Simulation summary

Cu2Pd5NiPt4 (I4/mmm, No. 139)
functional: EAM (force field)
unit-cell volume (24 atoms): 335.5 Å³

Cs4Sn3PbI12 (I4/m)
functional: PET-MAD-S 1.6 (machine-learned potential)
cell volume: 1916 Å³
number of atoms in the cell: 40
volume per atom: 47.90 Å³

FeHfGe (P6_3/mmc, No. 194)
functional: PBEsol
cell volume (6 atoms): 88.71 Å³

greenockite (cadmium(II) sulfide)
functional: SevenNet-l3i5+D3(BJ) (machine-learned potential)
cell volume V (4 atoms): 101.1 Å³
volume per atom: 25.28 Å³

ScCuBaSe3 (P2_1/m, No. 11)
functional: r2SCAN
unit cell volume: 301.7 Å³
number of atoms in the cell: 12
volume per atom: 25.14 Å³

GaIn3As2P2 (Pmm2, No. 25)
functional: PET-OMAD-S+D3(BJ) (machine-learned potential)
unit cell volume: 196.7 Å³
number of formula units Z: 1

ScIr2Ga4 (R-3m)
functional: r2SCAN
volume of the conventional unit cell (hexagonal axes, Z = 3): 336.5 Å³
volume per atom: 16.02 Å³

SrCaF2 (R-3m, No. 166)
functional: r2SCAN+rVV10
conventional cell volume (hexagonal axes): 264.2 Å³
number of formula units Z: 3

SnTiBa2O6 (Fm-3m, No. 225)
functional: AM05
unit-cell volume (40 atoms): 539.9 Å³
volume per atom: 13.50 Å³

CuMnLa (Imma, No. 74)
functional: MACE-MPA-0 (machine-learned potential)
remark: not the ground state
conventional cell volume (Z = 4): 227.0 Å³

KRbLaYTe4 (P2/m)
functional: PET-OMat-S (machine-learned potential)
cell volume: 312.8 Å³
number of atoms in the cell: 8

WTi (Fd-3m, No. 227)
functional: r2SCAN
volume of the unit cell (Z = 8): 257.9 Å³
volume per atom: 16.12 Å³

ScTe4 (P4/mcc, No. 124)
functional: r2SCAN
unit cell volume (10 atoms): 323.8 Å³

α-Bi2O2(SeO3) (Aem2)
functional: r2SCAN
volume of the conventional unit cell (64 atoms): 1036 Å³

Hf5Zn3 (P4/mmm)
functional: N12
cell volume (8 atoms): 149.5 Å³
volume per atom: 18.69 Å³

Pt3La2Si (Pmc2_1, No. 26)
functional: r2SCAN
unit cell volume (12 atoms): 256.1 Å³

SnNi3Zn2O8 (C2/m, No. 12)
functional: r2SCAN
volume of the unit cell (28 atoms): 295.7 Å³

HgAuCs (P6_3/mmc, No. 194)
functional: r2SCAN
cell volume V (6 atoms): 214.1 Å³

wurtzite magnesium monosulfide
functional: r2SCAN
volume of the conventional unit cell (4 atoms): 90.29 Å³
volume per atom: 22.57 Å³

In2GeS (Pmn2_1, No. 31)
functional: PBEsol
unit cell volume: 220.3 Å³
number of atoms in the cell: 8
volume per atom: 27.54 Å³

NaRbAt2 (R-3m, No. 166)
functional: r2SCAN+rVV10
unit cell volume (hexagonal axes): 519.7 Å³
number of formula units Z: 3
volume per atom: 43.31 Å³

Sn2SiGe3 (Cm, No. 8)
functional: SOGGA
volume of the unit cell (12 atoms): 307.1 Å³

cadmium germanium diphosphide chalcopyrite
functional: PBE
unit cell volume: 374.0 Å³
number of atoms in the cell: 16

WPo3O9 (P-3, No. 147)
functional: r2SCAN+rVV10
volume of the conventional unit cell (26 atoms): 350.7 Å³